Calculated properties

Within r2SCAN, N<sub>3</sub>WY [C2/c] is found to have a B of 58 GPa.
Within r2SCAN, Bi<sub>6</sub>O<sub>19</sub>Sr<sub>4</sub> [I23] is found to have a B of 54 GPa.
O<sub>5</sub>Sr<sub>3</sub>Ti [I4/mcm] was studied in r2SCAN, where its B equals 83 GPa.